{"formula": "rhombohedral NiHf₃S₆", "sg": "R3, no. 146", "xc": "r2SCAN", "magnetic moment per formula unit [μB]": 0.00}
{"formula": "cubic CoPt", "sg": "Pm3̄m, no. 221", "xc": "MS2", "remark": "another spin order may be lower", "magnetic moment per formula unit [μB]": 2.34}
{"formula": "tetragonal Fe₄CoNi₃", "sg": "P4/mmm, no. 123", "xc": "r2SCAN", "magnetic moment per formula unit [μB]": 15.15}
{"formula": "rhombohedral MnPt₂Al₄", "sg": "R3̄m, no. 166", "xc": "r2SCAN", "magnetic moment per formula unit [μB]": 0.00}
{"formula": "YB12", "sg": "Fm-3m", "xc": "r2SCAN", "magnetic moment per formula unit [μB]": 0.00}
{"formula": "orthorhombic Mg₄Ce₂PtCu", "sg": "Amm2, no. 38", "xc": "AM05", "remark": "another spin order may be lower", "magnetic moment per formula unit [μB]": 1.64}
{"formula": "rhombohedral Ba₃Pd₇C₂", "sg": "R3̄m, no. 166", "xc": "r2SCAN", "magnetic moment per formula unit [μB]": 0.00}
{"formula": "hexagonal LaC₉", "sg": "P6/mmm, no. 191", "xc": "r2SCAN", "magnetic moment per formula unit [μB]": 0.00}
{"formula": "hexagonal Os₉Cu", "sg": "P6̄m2, no. 187", "xc": "PBE", "magnetic moment per formula unit [μB]": 0.00}
{"formula": "orthorhombic Nb₂N₃", "sg": "Immm, no. 71", "xc": "r2SCAN", "magnetic moment per formula unit [μB]": 0.00}
{"formula": "orthorhombic Mn₅Al₆", "sg": "Immm, no. 71", "xc": "r2SCAN", "magnetic moment per formula unit [μB]": 14.16}
{"formula": "cubic CoBe₄Al", "sg": "F4̄3m, no. 216", "xc": "r2SCAN", "magnetic moment per formula unit [μB]": 0.00}
{"formula": "orthorhombic La₂Pt₂Sn", "sg": "Cmmm, no. 65", "xc": "r2SCAN", "magnetic moment per formula unit [μB]": 0.00}
{"formula": "V4Mo3", "sg": "R-3", "xc": "r2SCAN", "magnetic moment per formula unit [μB]": 0.00}
{"formula": "tetragonal Co₂BPSe₆", "sg": "P4₂nm, no. 102", "xc": "r2SCAN+rVV10", "magnetic moment per formula unit [μB]": 0.00}
{"formula": "tetragonal Mn₂FeB₂", "sg": "P4/mbm, no. 127", "xc": "PBEsol+SOC", "magnetic moment per formula unit [μB]": 4.46}
{"formula": "NiAuPd3Ag", "sg": "P-6m2", "xc": "optPBE-vdW", "remark": "another spin order may be lower", "magnetic moment per formula unit [μB]": 1.05}
{"formula": "orthorhombic RuPtCuAl₃", "sg": "Pmm2, no. 25", "xc": "WC", "remark": "another spin order may be lower", "magnetic moment per formula unit [μB]": 0.68}
{"formula": "marokite (CaMn₂O₄)", "xc": "AM05", "remark": "in its own antiferromagnetic order", "magnetic moment per formula unit [μB]": 0.00}
{"formula": "RbAmO2", "sg": "P63/mmc", "xc": "r2SCAN", "magnetic moment per formula unit [μB]": 6.0}
{"formula": "monoclinic MnBO₃", "sg": "C2/c, no. 15", "xc": "PBE+U", "magnetic moment per formula unit [μB]": 4.0}
{"formula": "orthorhombic Co₂Pd₃Pt₃", "sg": "Fmmm, no. 69", "xc": "HSE06", "remark": "another spin order may be lower", "magnetic moment per formula unit [μB]": 7.10}
{"formula": "rhombohedral GeSb₃Te₅I", "sg": "R3m, no. 160", "xc": "r2SCAN+D4", "magnetic moment per formula unit [μB]": 0.00}
{"formula": "delafossite LaCuO₂", "xc": "r2SCAN", "magnetic moment per formula unit [μB]": 0.00}